We ran r2SCAN meta-GGA on RbGd2CuS4 (space group Cmcm) and found that its D_calc is 5.13 g/cm3, its energy above the convex hull of competing phases is -30 meV atom⁻¹ and its E_coh is 4.95 eV atom⁻¹.
When tetragonal PtZn3 (space group P4/mmm, tetragonal) is calculated with r2SCAN meta-GGA, the D_calc is 11.31 g/cm3, the average nearest-neighbor distance is 2.666 Å, the cell parameter a is 2.852 Å, the lattice parameter c is 7.062 Å and the mean distance between the zinc site and the 12 closest atoms is 2.744 Å.
We ran DFT (PBEsol) on monoclinic ZnInCd3 (space group Cm, monoclinic) and found that its D_calc is 7.769 g/cm3, its average nearest-neighbor distance is 2.756 Å, its cell parameter a is 5.786 Å, its b is 5.781 Å, its lattice parameter c is 7.194 Å and its β (conventional cell) is 113.2 degrees.
We ran r2SCAN meta-GGA on tetragonal CsGdNi4Si4 (space group P4/mmm, tetragonal) and found that its D_calc is 5.62 g/cm3, its energy above the convex hull of competing phases is 144 meV atom⁻¹, its E_coh is 4.67 eV atom⁻¹ and its electronic DOS g(EF) is 0.68 per eV per atom.
We ran r2SCAN meta-GGA on CrAu5 (space group P-3m1) and found that its D_calc is 16.64 g/cm3, its E_coh is 3.47 eV atom⁻¹ and its electronic DOS g(EF) is 0.272 per eV per atom.
When cubic CaTe2 (space group Pa-3, cubic) is calculated with r²SCAN+rVV10, the D_calc is 4.61 g/cm3, the energy above the convex hull of competing phases is 86 meV atom⁻¹ and the E_coh is 3.61 eV atom⁻¹.
When monoclinic Hf2MoO7 (space group P21/c, monoclinic) is calculated with r²SCAN+rVV10, the D_calc is 7.79 g/cm3, the energy above the convex hull of competing phases is 24 meV atom⁻¹ and the E_coh is 7.07 eV atom⁻¹.
When ZrNi2Sb (space group P63/mmc) is calculated with r2SCAN meta-GGA, the D_calc is 8.679 g/cm3, the average nearest-neighbor distance is 2.597 Å, the cell parameter a is 4.196 Å, the lattice parameter c is 8.292 Å and the mean distance between the antimony site and the 6 closest atoms is 2.550 Å.
When Fe7Co (space group P4/mmm) is calculated with r2SCAN meta-GGA, the D_calc is 8.06 g/cm3.
We ran r2SCAN meta-GGA on Ca2Sc4O7 (space group P-1) and found that its D_calc is 3.85 g/cm3, its energy above the convex hull of competing phases is 113 meV atom⁻¹, its E_coh is 6.46 eV atom⁻¹ and its electronic DOS g(EF) is 0.28 per eV per atom.
We ran r²SCAN+rVV10 on orthorhombic Y2Zn2Se5 (space group C2221, orthorhombic) and found that its D_calc is 4.99 g/cm3, its energy above the convex hull of competing phases is 105 meV atom⁻¹ and its E_coh is 4.32 eV atom⁻¹.
We ran r²SCAN+rVV10 on monoclinic PtCu2P2 (space group Pc, monoclinic) and found that its D_calc is 9.12 g/cm3, its energy above the convex hull of competing phases is 78 meV atom⁻¹, its E_coh is 4.70 eV atom⁻¹ and its electronic DOS g(EF) is 0.17 per eV per atom.
We ran r2SCAN meta-GGA on tetragonal calcium tungstate (space group I41/a, tetragonal) and found that its D_calc is 6.14 g/cm3, its energy above the convex hull of competing phases is -130 meV atom⁻¹ and its E_coh is 6.43 eV atom⁻¹. As measured, it has a density of 6.1 g/cm³ (scheelite, specific gravity).
When Hf-Sr-O-N glass (cation ratio Hf:Sr = 75:25, N/(N+O) = 0.18) is calculated with r²SCAN+rVV10 (remark: a learned potential made the glass), the material density is 8.180 g/cm3, the E-modulus is 113.809 GPa, the cation coordination number (mean) is 6.094, the average bond distance is 2.244 Å and the formation energy relative to the pure elements is -3.253 eV atom⁻¹.
When trigonal BaSiV2O8 (space group P-3m1, trigonal) is calculated with r2SCAN meta-GGA, the D_calc is 3.825 g/cm3, the average nearest-neighbor distance is 1.799 Å, the cell parameter a is 5.305 Å, the lattice parameter c is 7.042 Å and the mean distance between the silicon site and the 6 closest atoms is 1.766 Å.
We ran r²SCAN+rVV10 on Si–Sb–Te glass (15 at.% Si, 48 at.% Sb and 37 at.% Te) (remark: a learned potential made the glass) and found that its material density is 5.482 g/cm3, its E-modulus is 25.012 GPa, its average coordination number is 2.890, its average bond distance is 2.772 Å and its formation energy relative to the pure elements is 0.071 eV atom⁻¹.
When orthorhombic Fe3Ni4Zn (space group Pmmm, orthorhombic) is calculated with r2SCAN meta-GGA, the D_calc is 8.55 g/cm3.
When monoclinic KGd(CO3)2 (space group C2/c, monoclinic) is calculated with r2SCAN meta-GGA, the D_calc is 3.94 g/cm3, the energy above the convex hull of competing phases is -37 meV atom⁻¹ and the E_coh is 6.01 eV atom⁻¹.
We ran r2SCAN meta-GGA on monoclinic silver tellurite (space group P21/c, monoclinic) and found that its D_calc is 7.09 g/cm3, its energy above the convex hull of competing phases is 32 meV atom⁻¹ and its E_coh is 3.39 eV atom⁻¹.
We ran r2SCAN meta-GGA on tetragonal ZrTi2Al5 (space group I4/mmm, tetragonal) and found that its D_calc is 4.02 g/cm3, its energy above the convex hull of competing phases is 7 meV atom⁻¹, its E_coh is 4.64 eV atom⁻¹ and its electronic DOS g(EF) is 0.52 per eV per atom.
When trigonal ZnFeB4C16N16 (space group P-3m1, trigonal) is calculated with r²SCAN+rVV10, the D_calc is 1.77 g/cm3, the energy above the convex hull of competing phases is 547 meV atom⁻¹ and the E_coh is 5.89 eV atom⁻¹.
When Ge–Sb–Se–S glass (35 at.% Ge, 31 at.% Sb, 25 at.% Se and 9 at.% S) is calculated with r²SCAN+rVV10 (remark: a learned potential made the glass), the material density is 5.10 g/cm3.
When L12 FePd3 (space group Pm-3m, cubic) is calculated with r2SCAN meta-GGA, the D_calc is 10.83 g/cm3, the energy above the convex hull of competing phases is 2 meV atom⁻¹, the E_coh is 4.40 eV atom⁻¹ and the electronic DOS g(EF) is 0.46 per eV per atom.
We ran r²SCAN+rVV10 on Ag3SbSe2S2 (space group C2) and found that its D_calc is 5.69 g/cm3, its energy above the convex hull of competing phases is 44 meV atom⁻¹ and its E_coh is 3.11 eV atom⁻¹.
When orthorhombic AlVO2(BO3) (space group Cmc21, orthorhombic) is calculated with r²SCAN+U, the D_calc is 3.77 g/cm3 and the energy above the convex hull of competing phases is 141 meV atom⁻¹.
When monoclinic Li3Be2(PO4)F4 (space group C2, monoclinic) (no spin) is calculated with r2SCAN meta-GGA, the D_calc is 2.70 g/cm3 and the E_coh is 5.16 eV atom⁻¹.
We ran HSE06 hybrid DFT on KNaS (space group P4/nmm) and found that its D_calc is 1.849 g/cm3, its average nearest-neighbor distance is 2.980 Å, its cell parameter a is 4.922 Å, its lattice parameter c is 6.978 Å and its mean distance between the sodium site and the 3 closest atoms is 2.895 Å.
We ran r²SCAN+rVV10 on tetragonal In2SnBi (space group P4mm, tetragonal) and found that its D_calc is 8.36 g/cm3.
We ran r²SCAN+rVV10 on Ag–Si–Te–Se glass (15 at.% Ag, 21 at.% Si, 56 at.% Te and 8 at.% Se) (remark: a learned potential made the glass) and found that its material density is 5.42 g/cm3.
We ran r²SCAN+rVV10 on In2SeS (space group P3m1) and found that its D_calc is 4.39 g/cm3, its energy above the convex hull of competing phases is 158 meV atom⁻¹ and its E_coh is 3.28 eV atom⁻¹.
We ran r2SCAN meta-GGA on C15 Laves phase CeIr2 and found that its D_calc is 15.97 g/cm3, its energy above the convex hull of competing phases is -96 meV atom⁻¹ and its E_coh is 6.90 eV atom⁻¹.
We ran r2SCAN meta-GGA on triclinic Cu2VO5 (space group P-1, triclinic) and found that its D_calc is 4.93 g/cm3, its energy above the convex hull of competing phases is 39 meV atom⁻¹, its E_coh is 4.79 eV atom⁻¹ and its electronic DOS g(EF) is 0.25 per eV per atom.